First-principles data

1. Be2GaPN4 (I-42m): an optimally tuned hybrid (PBE-based) tuned short-range Fock exchange fraction α 27.6 %, Wannier spread Ω of the orbital used for tuning 1.31 Å²
2. silver bismuth sulphide (Fd-3m): an optimally tuned hybrid (PBE-based) tuned short-range Fock exchange fraction α 19.0 %, Wannier spread Ω of the orbital used for tuning 3.61 Å²
3. tetragonal double perovskite Sr2GaSbO6: an optimally tuned hybrid (PBE-based) tuned short-range Fock exchange fraction α 26.8 %, Wannier spread Ω of the orbital used for tuning 1.07 Å²
4. Bi2(SeO3)2(SeO4) (C2/c): an optimally tuned hybrid (PBE-based) tuned short-range Fock exchange fraction α 24.6 %, Wannier spread Ω of the orbital used for tuning 0.91 Å²
5. BiF3 (Pnma): an optimally tuned hybrid (PBE-based) tuned short-range Fock exchange fraction α 35.7 %, Wannier spread Ω of the orbital used for tuning 0.59 Å²
6. zinc-blende beryllium selenide (F-43m): an optimally tuned hybrid (PBE-based) tuned short-range Fock exchange fraction α 37.4 %, Wannier spread Ω of the orbital used for tuning 2.22 Å²
7. stannous hydroxychloride (C2/m): an optimally tuned hybrid (PBE-based) tuned short-range Fock exchange fraction α 40.8 %, Wannier spread Ω of the orbital used for tuning 1.95 Å²